Computed values

formula	space group	system	functional	remark	result
BaLaPd4In2	P-6m2	-	r2SCAN meta-GGA	-	quadrupole coupling size (La) 28.8 MHz; highest NQR line (La) 6.17 MHz; field gradient Vzz (In) 19.7 ×10²¹ V/m²; field gradient's asymmetry (In) 0.00; quadrupole coupling size (In) 367 MHz; highest NQR line (In) 61.2 MHz
HfZrMo	I4mm	-	r2SCAN meta-GGA	-	electrons per atom (filled shells, Hf 5d) 2.9; band centre from the Fermi level (filled shells, Hf 5d) -1.64 eV; electrons per atom (filled shells, Zr 4d) 3.0; band centre from the Fermi level (filled shells, Zr 4d) -1.60 eV; electrons per atom (filled shells, Mo 4d) 5.4; band centre from the Fermi level (filled shells, Mo 4d) -1.57 eV
C7H8N4S	P21	-	HSE06 hybrid DFT	-	calculated least direct gap 3.77 eV; calculated band gap with spin-orbit coupling 3.44 eV
sodium hydroxide (NaOH)	Pbcm	-	r2SCAN meta-GGA	-	bulk modulus 44 GPa
Ba2Ti2O5	P4/mmm	-	r2SCAN meta-GGA	-	net magnetic moment 0.0 μB/atom
YSi3N5	P212121	at T = 300 K	r2SCAN meta-GGA	-	lattice thermal conductivity 4.5 W/(m K); isotopically pure lattice thermal conductivity 4.5 W/(m K); lattice thermal conductivity in 100 nm grains 3.2 W/(m K); lattice thermal diffusivity 2.0 mm²/s; isochoric heat capacity 2.19 MJ/(m³ K); heat capacity weighted anharmonic linewidth percent of frequency 1.2
Zn6As5	R-3c	-	r2SCAN meta-GGA	-	mean Bader charge (Zn) 0.55 e; mean Bader charge (As) -0.66 e
Rh2WIn	P4/mmm	-	r2SCAN meta-GGA	-	states at the Fermi level per eV per atom of its element (Rh 4d) 0.40; states at the Fermi level per eV per atom of its element (W 5d) 0.80; states at the Fermi level per eV per atom of its element (In 5s) 0.022; states at the Fermi level per eV per atom of its element (In 5p) 0.15
SnTaS2	P63/mmc	(0001) face	r2SCAN meta-GGA	on the Sn side of (0001), next to Sn	barrier to splitting adsorbed H2O in r2SCAN 1.43 eV; barrier to splitting gaseous H2O in r2SCAN 1.37 eV; energy of H2O's fragments side by side in r2SCAN 0.88 eV; transition-state energy for splitting H2O in r2SCAN 1.369 eV
RbBiO2	C2/c	(0 1 0) face	r2SCAN meta-GGA	-	surface energy 0.2 J/m2
C9H11Cl3N2O5	P-1	-	r2SCAN+rVV10 shifted to the HSE06 gap	-	refractive index at 589 nm (at 26° from a) 1.58; refractive index at 589 nm (at 30° from c) 1.86; refractive index at 589 nm (at 26° from b) 1.90
Pu2H4Se	R-3m	-	r2SCAN meta-GGA	-	hole mass (in the ab plane) 6.0 m_e; hole mass (along c) 14 m_e
Ca2AlTaO6	Fm-3m	-	HSE06+BSE	-	binding energy of the lowest direct exciton 0.639 eV; refractive index at 589 nm with excitons 2.133
Zn2Al7	P-31m	-	r2SCAN meta-GGA	doubtful	density of states within about 0.2 eV of the Fermi level 0.335 states/eV per atom
Tl2PaSn2S6	C2/m	-	r2SCAN+rVV10	-	electrons per atom (filled shells, Tl 6s) 1.9; band centre from the Fermi level (filled shells, Tl 6s) -4.66 eV; electrons per atom (filled shells, Tl 6p) 0.9; electrons per atom (filled shells, Pa 6d) 2.8; electrons per atom (filled shells, Pa 5f) 1.6; band centre from the Fermi level (filled shells, Pa 5f) -1.92 eV
BiCd2SbO6	R3	-	r2SCAN shifted to the HSE06 gap	-	refractive index at 589 nm (across c) 2.29; refractive index at 589 nm (along c) 2.24